Q: What does r²SCAN with HSE06 band edges give for S on F's site in LiTiF5 [C2/c] (site 4e at 0 0.93 0.25) (remark: further charges may be stable)?
A: The trap level E_t − E_v (0/−1) is 4.29 eV and the trap depth E_c − E_t (0/−1) is 2.08 eV.

Task: estimate the hybrid DFT (HSE06) result for Zr on the Dy site in Dy2O3 [P-3m1] (remark: 4f levels left out).
Answer: trap level E_t − E_v (+1/0) 5.08 eV, trap depth E_c − E_t (+1/0) 0.67 eV, trap level E_t − E_v (0/−1) 5.18 eV and trap depth E_c − E_t (0/−1) 0.57 eV

Q: What does r²SCAN+rVV10 with HSE06 band edges give for Sm on the Cd site in ordered Cd0.875Zn0.125Te [F-43m] (site 24g at 0.0 0.25 0.25) (remark: further charges may be stable; 4f levels left out)?
A: The trap level E_t − E_v (+1/0) is 1.59 eV and the trap depth E_c − E_t (+1/0) is 0.01 eV.

Q: What does r²SCAN+rVV10 with HSE06 band edges give for a C vacancy defect in C17H16N2 [P-1] (site 2i at 0.15 0.85 0.67)?
A: The trap level E_t − E_v (0/−1) is 3.25 eV and the trap depth E_c − E_t (0/−1) is 0.33 eV.

Q: What does DD-RSH-CAM give for a Cu vacancy defect in stannite HgCu2GeS4 [I-42m]?
A: The trap level E_t − E_v (0/−1) is 0.04 eV and the trap depth E_c − E_t (0/−1) is 1.41 eV.

Task: estimate the hybrid DFT (HSE06) result for C on the O site in amorphous hafnium-oxygen (33.3 at.% Hf and 66.7 at.% O) (mean over sites) (remark: this method failed its lab check; a learned potential made the glass).
Answer: trap level E_t − E_v (+2/+1) 2.95 eV, trap depth E_c − E_t (+2/+1) 2.67 eV, trap level E_t − E_v (+1/0) 3.07 eV, trap depth E_c − E_t (+1/0) 2.55 eV, trap level E_t − E_v (0/−1) 3.45 eV and trap depth E_c − E_t (0/−1) 2.16 eV

Q: What does hybrid DFT (HSE06) give for Be on La's site in amorphous La2O3 (mean over sites) (remark: this method failed its lab check; a learned potential made the glass)?
A: The trap level E_t − E_v (0/−1) is 0.72 eV and the trap depth E_c − E_t (0/−1) is 4.04 eV.

Q: What does DD-RSH-CAM give for antisite N on the Ga sublattice in Ga27As26N [P1] (site 1a at 0.26 0.52 0.93) (remark: further charges may be stable)?
A: The trap level E_t − E_v (+1/0) is 0.32 eV, the trap depth E_c − E_t (+1/0) is 0.86 eV, the trap level E_t − E_v (0/−1) is 1.02 eV, the trap depth E_c − E_t (0/−1) is 0.15 eV, the trap level E_t − E_v (−1/−2) is 1.12 eV and the trap depth E_c − E_t (−1/−2) is 0.05 eV.

Task: estimate the hybrid DFT (HSE06) result for Ti on Ta's site in Li4TaNb3O12 [R3] (remark: further charges may be stable).
Answer: trap level E_t − E_v (+3/+2) 1.26 eV, trap depth E_c − E_t (+3/+2) 3.85 eV, trap level E_t − E_v (+2/−1) 1.35 eV and trap depth E_c − E_t (+2/−1) 3.77 eV

Task: estimate the hybrid DFT (HSE06) result for interstitial H in Mg2NF [I41/amd].
Answer: trap level E_t − E_v (+1/−1) 2.54 eV and trap depth E_c − E_t (+1/−1) 1.06 eV

Q: What does hybrid DFT (HSE06) give for an O vacancy defect in ZnNaPO4 [P21/c] (site 4e at 0.31 0.64 0.09) (remark: further charges may be stable)?
A: The trap level E_t − E_v (+2/0) is 2.49 eV and the trap depth E_c − E_t (+2/0) is 3.38 eV.

Task: estimate the DD-RSH-CAM result for N on the O site in LiRb5O2Te [P4/mmm].
Answer: trap level E_t − E_v (+1/0) 2.27 eV and trap depth E_c − E_t (+1/0) 1.33 eV

Task: estimate the r²SCAN with HSE06 band edges result for Ga on Ge's site in Al6Ge5 [R-3c] (site 18e at 0.35 0 0.25).
Answer: trap level E_t − E_v (0/−1) 0.00 eV and trap depth E_c − E_t (0/−1) 0.82 eV

Task: estimate the DD-RSH-CAM result for a Te vacancy defect in Cs2Te3 [Cmc21] (site 8b at 0.25 0.33 0.85).
Answer: trap level E_t − E_v (+2/+1) 0.39 eV, trap depth E_c − E_t (+2/+1) 1.03 eV, trap level E_t − E_v (+1/0) 0.56 eV and trap depth E_c − E_t (+1/0) 0.86 eV

Q: What does hybrid DFT (HSE06) give for vanadium on the Cu site in Ga2Cu2Te3S [C2]?
A: The trap level E_t − E_v (+1/0) is 1.18 eV and the trap depth E_c − E_t (+1/0) is 0.30 eV.

Q: What does hybrid DFT (HSE06) give for O vacancy in MgO [Fm-3m]?
A: The trap level E_t − E_v (+2/+1) is 2.56 eV, the trap depth E_c − E_t (+2/+1) is 3.98 eV, the trap level E_t − E_v (+1/0) is 3.78 eV and the trap depth E_c − E_t (+1/0) is 2.76 eV.